{"compound": "Mn₄Pt₂Si", "space_group": "#47", "method": "DFT-r2SCAN", "unit-cell volume [Å³]": 105.8, "number of formula units Z": 1, "volume per atom [Å³]": 15.11}
{"compound": "MgGeZn₃O₅", "space_group": "#44", "method": "DFT-r2SCAN", "unit-cell volume [Å³]": 252.4, "number of formula units Z": 2}
{"compound": "InGa2Al3P6", "space_group": "R3", "method": "DFT-PBEsol", "unit-cell volume (hexagonal axes) [Å³]": 758.3, "number of atoms in the cell": 36}
{"compound": "TaNb₃N₄", "space_group": "#194", "method": "DFT-r2SCAN", "unit-cell volume [Å³]": 170.2, "number of formula units Z": 2}